r²SCAN gives LaPtSn2 (Cmcm) a volume of the unit cell (Z = 8) of 795.2 Å³.

r²SCAN predicts that InCuBr₄ (I-4) has a conventional cell volume (12 atoms) of 380.0 Å³ and a volume per atom of 31.67 Å³.

r²SCAN predicts that Hg₂SeS (P-4m2) has a unit cell volume of 110.9 Å³ and a number of atoms in the cell of 4.

PET-MAD-S 1.6 (machine-learned potential) predicts that D022 NbAl3 (I4/mmm) has a conventional cell volume of 126.1 Å³, a number of atoms in the cell of 8 and a volume per atom of 15.76 Å³.

PET-OMat-S (machine-learned potential) predicts that TiWNiAl5 (P2) has a unit cell volume (Z = 1) of 118.1 Å³.

r2SCAN+rVV10 predicts that C₆H₁₃Cl₃CoN₂ (P2₁) has a unit cell volume (Z = 2) of 497.5 Å³.

GGA-PBE predicts that Sc₂AlN₃ (C2/m) has a conventional cell volume of 125.8 Å³ and a number of formula units Z of 2.

GGA-PBEsol predicts that Sr₄SO₃ (Pm-3m) has a unit cell volume of 157.8 Å³, a number of atoms in the cell of 8 and a volume per atom of 19.72 Å³.

GGA-PBEsol predicts that NbZrPb₂O₆ (P4/mmm) has a volume of the conventional unit cell of 137.0 Å³ and a number of atoms in the cell of 10.

r²SCAN predicts that AlPt₂Ti (Fm-3m) has a conventional cell volume (16 atoms) of 243.1 Å³.

r²SCAN gives Zn₆TiHf₂ (P6/mmm) a unit cell volume (Z = 1) of 144.4 Å³ and a volume per atom of 16.04 Å³.

GGA-PBEsol gives K2CdGeCl6 (R3) a volume of the unit cell (hexagonal axes) of 805.4 Å³ and a number of formula units Z of 3.

HSE predicts that Zn₃Mg₂O₅ (Imm2) has a unit cell volume of 237.8 Å³, a number of atoms in the cell of 20 and a volume per atom of 11.89 Å³.

GGA-PBEsol gives Y4Zr4Bi3Sb (Amm2) a cell volume of 605.8 Å³, a number of atoms in the cell of 24 and a volume per atom of 25.24 Å³.

PET-OMat-S (machine-learned potential) gives BiGa (P4/nmm) a unit cell volume (Z = 2) of 110.6 Å³.

GGA-PBE gives Cu2ZnSnO4 (P-3m1) a conventional cell volume of 109.8 Å³, a number of formula units Z of 1 and a volume per atom of 13.72 Å³.

HSE gives Pd₂Si₃ (P6₃/mmc) a cell volume V of 156.0 Å³ and a number of formula units Z of 2.

r²SCAN predicts that Sr2NdOsO6 (C2/m) has a unit cell volume (20 atoms) of 291.4 Å³ and a volume per atom of 14.57 Å³.

DFT-LDA gives Ga₅InPSb₅ (Pmm2) a unit-cell volume (12 atoms) of 327.1 Å³.

GGA-PBEsol predicts that NiMoTiHf (P4mm) has a conventional cell volume (4 atoms) of 61.79 Å³.

r²SCAN gives PmPd7H2 (Fm-3m) a volume of the conventional unit cell (40 atoms) of 541.2 Å³.

r2SCAN+rVV10 gives ZnTl₂Te₂ (Ibam) a cell volume V (20 atoms) of 658.4 Å³.

GGA-PBE gives La2MoO5 (I4/m) a cell volume of 491.5 Å³, a number of formula units Z of 4 and a volume per atom of 15.36 Å³.

r²SCAN gives Na6Si2O6(O2) (P1) a unit-cell volume (16 atoms) of 195.5 Å³ and a volume per atom of 12.22 Å³.